- a-TiO2, Sb incorporated on the Ti site, avg. over sites: HSE06 hybrid DFT (remark: this method failed its lab check; a learned potential made the glass) effective correlation energy U (charge 0) -1.35 eV
- a-HfSiO4, Cu interstitial, avg. over sites: HSE06 hybrid DFT (remark: this method failed its lab check; a learned potential made the glass) effective correlation energy U (charge +1) 3.45 eV, effective correlation energy U (charge 0) -0.90 eV
- amorphous SiO2, Sb on Si's site, mean over sites: HSE06 hybrid DFT (remark: this method failed its lab check; a learned potential made the glass; HSE06 spreads holes too much in silica) effective correlation energy U (charge 0) 0.74 eV
- a-Al2HfO5, Zr incorporated on the Al site, avg. over sites: HSE06 hybrid DFT (remark: this method failed its lab check; a learned potential made the glass) effective correlation energy U (charge 0) 0.13 eV